Crystal & Symmetry & Functional & Magnetization M [μB per atom] \\
\hline
barium silver nitride (Ba6AgN) & R-3, rhombohedral & r2SCAN & 0.02 \\